Computed values

According to DFT-r2SCAN, Tl2PdSe2 (thallium palladium selenide) (Immm, orthorhombic) has a magnetic moment per formula unit of 0.00 μB.
According to BEEF-vdW, MnPd3Zn4 (P4/mmm) (remark: other calculations of this phase find no net moment) has a total spin moment of 3.16 μB/formula unit.
According to DFT (LDA), the Ir-Co-Ni compound Ir5CoNi2 (I4/mmm, tetragonal) (remark: another spin order may be lower) has a net magnetic moment of 2.55 μB per formula unit.
At the DFT-PBEsol level, the Mo-Co-Ni compound MoCoNi2 (Pmmm, orthorhombic) (remark: not the ground state) shows a total spin moment of 0.00 μB/formula unit.
At the DFT-r2SCAN level, Y4Pt7Ge6 (Im-3m) shows a total spin moment of 0.00 μB per formula unit.
According to PBEsol+SOC, MgRuCo2C (magnesium ruthenium cobalt carbide) (P4/mmm, tetragonal) (remark: other calculations of this phase find no net moment) has a total spin moment of 1.80 μB per formula unit.
According to DFT-HSE06, Zn3ScN3 (zinc scandium nitride) (P63/mmc, hexagonal) has a total magnetic moment of 0.00 μB per formula unit.
At the r2SCAN+rVV10 level, LiBeSb (lithium beryllium antimonide) (P63mc, hexagonal) shows a net moment of 0.00 μB/formula unit.
According to DFT-r2SCAN, Y4Cu2Te3 (yttrium copper telluride) (P-3m1, trigonal) has a total magnetic moment of 0.00 μB/formula unit.
At the BEEF-vdW level, CrGeAl2 (I4/mmm, tetragonal) shows a magnetic moment of 0.00 μB/formula unit.
At the DFT-HSE06 level, K2VCl3F (Immm, orthorhombic) (remark: not the ground state) shows a net moment of 3.00 μB/formula unit.
At the DFT-r2SCAN level, YAl3Ge3 (R-3) shows a net magnetic moment of 0.00 μB per formula unit.
According to r2SCAN+rVV10, Al6Ge5 (R-3c) has a magnetic moment of 0.00 μB/formula unit.
According to r2SCAN+rVV10, CsAlSiS4 (I-4, tetragonal) has a total spin moment of 0.00 μB/formula unit.
At the DFT-PBE level, ErSi (erbium monosilicide) (Cmcm, orthorhombic) (remark: 4f moments left out) shows a total spin moment of 0.00 μB per formula unit.
According to DFT-r2SCAN, Ti2AuAl (P4/mmm) (remark: the magnetic order is undecided) has a magnetic moment of 2.06 μB/formula unit.